gold(111)/rubidium auride oxide (110) was studied in r²SCAN+rVV10 with HSE06 band edges (remark: this method failed a lab check: a barrier's change between two metals on one substrate), where its Schottky barrier to the conduction band equals 0.641 eV and its Schottky barrier to the valence band equals 0.332 eV. iridium(110)/MoSSe monolayer (Se side down) was studied in r²SCAN+rVV10 with HSE06 band edges (remark: this method failed a lab check: a barrier's change between two contacts, against spectra), where its Schottky barrier to the conduction band equals 0.969 eV and its Schottky barrier to the valence band equals 0.978 eV. Within r²SCAN with hybrid band edges, amorphous Tm2O3 on Ge (remark: a learned potential made the glass; this method failed its lab check; 4f levels left out) is found to have a ΔE_c (insulator relative to the semiconductor) of 2.851 eV and a ΔE_v (semiconductor relative to the insulator) of 2.188 eV. Within r²SCAN+rVV10 with HSE06 band edges, an iron(110) coating on SrO-terminated strontium titanate (001) (cubic perovskite type) is found to have a Schottky barrier to the conduction band of 0.288 eV. Within r²SCAN with HSE06 band edges, TaS2 on 6H-SiC(000-1) (remark: this method failed its lab check) is found to have a Schottky barrier to the conduction band of 0.90 eV and a Schottky barrier to the valence band of 2.00 eV. Pt2B(0001)/hexagonal copper aluminum oxide (11-20) was studied in r²SCAN+rVV10 with HSE06 band edges (remark: this method failed a lab check: a barrier's change between two metals on one substrate), where its Schottky barrier to the conduction band equals 2.32 eV and its Schottky barrier to the valence band equals 1.18 eV. Within r²SCAN+rVV10 with HSE06 band edges, Fd-3m SrPd2(110) on P-4m2 AlGaAs2(112) [zincblende (110)] (remark: this method failed a lab check: a barrier's change between two metals on one substrate) is found to have a Schottky barrier to the conduction band of 1.11 eV and a Schottky barrier to the valence band of 0.64 eV. Within r²SCAN+rVV10 with HSE06 band edges, chromium aluminum carbide (0001)/strontium indate (001) (remark: this method failed a lab check: a barrier's change between two metals on one substrate) is found to have a Schottky barrier to the conduction band of -0.03 eV and a Schottky barrier to the valence band of 3.52 eV. Within r²SCAN with HSE06 band edges, TiGa3 on c-BN(001) (remark: this method failed its lab check) is found to have a Schottky barrier to the conduction band of 3.46 eV and a Schottky barrier to the valence band of 2.32 eV. Within r²SCAN with HSE06 band edges, titanium disilicide on indium arsenide (001) (remark: this method failed a lab check: a barrier's change between two contacts on one III–V crystal; this method failed a lab check: a barrier's change between two nitrides or other such compounds on Si or Ge) is found to have a Schottky barrier to the conduction band of -0.47 eV and a Schottky barrier to the valence band of 0.72 eV. strontium on germanium(001) was studied in r²SCAN with HSE06 band edges, where its Schottky barrier to the conduction band equals 0.11 eV and its Schottky barrier to the valence band equals 0.55 eV. a cobalt(0001) coating on tungsten trioxide (010) (monoclinic tungsten trioxide type) was studied in r²SCAN+rVV10 with HSE06 band edges, where its Schottky barrier to the conduction band equals -0.01 eV. zirconium disilicide (010)/rubidium hexachloroplumbate (100) was studied in r²SCAN+rVV10 with HSE06 band edges (remark: this method failed a lab check: a barrier's change between two metals on one substrate), where its Schottky barrier to the conduction band equals 0.38 eV and its Schottky barrier to the valence band equals 1.89 eV. In experiments on K on Si, the Schottky barrier for electrons is 0.73 eV ((111) face, 80 K, n-type Si, polycrystalline metal, UHV cleaved, C-V). potassium on silicon(111) was studied in r²SCAN with HSE06 band edges, where its Schottky barrier to the conduction band equals 0.85 eV and its Schottky barrier to the valence band equals 0.26 eV. Within r²SCAN+rVV10 with HSE06 band edges, tantalum(110)/magnesium sulfide (100), fit 2 (remark: this method failed a lab check: a barrier's change between two metals on one substrate) is found to have a Schottky barrier to the conduction band of 0.0368 eV and a Schottky barrier to the valence band of 3.80 eV. Within r²SCAN+rVV10 with HSE06 band edges, dinickel silicide (001)/barium bismuthate (111) (remark: this method failed a lab check: a barrier's change between two metals on one substrate) is found to have a Schottky barrier to the conduction band of 0.06 eV and a Schottky barrier to the valence band of 0.53 eV. gallium(001)/zirconium molybdate (20-1) was studied in r²SCAN+rVV10 with HSE06 band edges (remark: this method failed a lab check: a barrier's change between two metals on one substrate), where its Schottky barrier to the conduction band equals 0.422 eV and its Schottky barrier to the valence band equals 3.91 eV. CuZn on 3C-SiC(110) was studied in r²SCAN with HSE06 band edges (remark: this method failed its lab check), where its Schottky barrier to the conduction band equals 0.79 eV and its Schottky barrier to the valence band equals 1.43 eV. Within r²SCAN+rVV10 with HSE06 band edges, a chromium(110) coating on lanthanum indate (001) (orthorhombic perovskite type) is found to have a Schottky barrier to the conduction band of 0.71 eV. Ti3Ga on GaN(0001) was studied in r²SCAN with HSE06 band edges (remark: this method failed its lab check), where its Schottky barrier to the conduction band equals 0.83 eV and its Schottky barrier to the valence band equals 2.32 eV. Within r²SCAN+rVV10 with HSE06 band edges, P63/mmc Re(10-10) on R-3m CuAlO2(01-12) (remark: this method failed a lab check: a barrier's change between two metals on one substrate) is found to have a Schottky barrier to the conduction band of 1.55 eV and a Schottky barrier to the valence band of 1.94 eV. tin(100)/copper tantalum telluride (110) was studied in r²SCAN+rVV10 with HSE06 band edges (remark: this method failed a lab check: a barrier's change between two metals on one substrate), where its Schottky barrier to the conduction band equals 0.935 eV and its Schottky barrier to the valence band equals 0.698 eV. cobalt monogermanide (001)/magnesium aluminate (100) was studied in r²SCAN+rVV10 with HSE06 band edges (remark: this method failed a lab check: a barrier's change between two metals on one substrate), where its Schottky barrier to the conduction band equals 3.59 eV and its Schottky barrier to the valence band equals 3.68 eV.